Calculated properties

Task: estimate the r²SCAN result for Cu5MoO4 (P-1).
Answer: unit cell volume (20 atoms) 268.0 Å³

Task: estimate the MACE-MPA-0 (machine-learned potential) result for O6Sn2TiZr (R3m).
Answer: unit cell volume (hexagonal axes) 430.7 Å³ and number of formula units Z 3

Q: What does revPBE+D3(BJ) give for AgAlSSe (R3m)?
A: The unit cell volume (hexagonal axes, 12 atoms) is 272.1 Å³.

Task: estimate the r²SCAN result for Au8Sn3Sr3 (C2/m).
Answer: unit cell volume (28 atoms) 661.6 Å³

Q: What does PET-OMat-S (machine-learned potential) give for hollandite O2Ti (I4/m)?
A: The unit cell volume is 316.3 Å³ and the number of formula units Z is 8.

Q: What does r2SCAN+rVV10 give for C5H5Br2N (Pca21)?
A: The unit cell volume (52 atoms) is 671.3 Å³.

Q: What does GGA-PBE give for YCuZnP2 (P3m1)?
A: The unit cell volume is 89.70 Å³, the number of formula units Z is 1 and the volume per atom is 17.94 Å³.

Q: What does r²SCAN give for BaIn2Pt5 (Pnma)?
A: The unit cell volume (Z = 4) is 659.2 Å³.

Q: What does PET-MAD-S 1.6+D3(BJ) (machine-learned potential) give for AsGaIn2P2 (I-4m2)?
A: The unit cell volume (Z = 2) is 291.2 Å³.

Task: estimate the r²SCAN result for O4TiZr (Cmm2).
Answer: unit cell volume (12 atoms) 141.4 Å³

Task: estimate the GGA-PBE result for quartz (O2Si) (P3121).
Answer: unit cell volume (9 atoms) 120.9 Å³ and volume per atom 13.43 Å³

Q: What does GGA-PBEsol give for AlAs6In5 (P-31m)?
A: The unit cell volume is 265.6 Å³ and the number of atoms in the cell is 12.